Simulation summary

Within r²SCAN with spin–orbit coupling, zeta-vanadium pentoxide (remark: The holes are so heavy that they may hop rather than move in bands, which the calculation assumes) is found to have an intrinsic Seebeck coefficient at 900 K of -590 uV/K.

CsTlBr2 (R-3m) was studied in r²SCAN+rVV10, where its electron occupation of the 5p subshell per cesium atom equals 6.0, its Cs 5p-band center vs. VBM (occupied states) equals -7.06 eV, its electron occupation of the 6s subshell per thallium atom equals 2.0, its Tl 6s-band center vs. VBM (occupied states) equals -3.27 eV, its electron occupation of the 6p subshell per thallium atom equals 0.8 and its electron occupation of the 4p subshell per bromine atom equals 5.6.

Within r²SCAN, La2TiIr4Ge3 (P-4m2) is found to have a volume per atom of 19 Å3/atom.

Within HSE06, P_i diffusion in silicon carbide (4H, charge state +3) (remark: this method missed its lab check) is found to have a diffusion barrier in the (0 0 1) plane of 1.39 eV.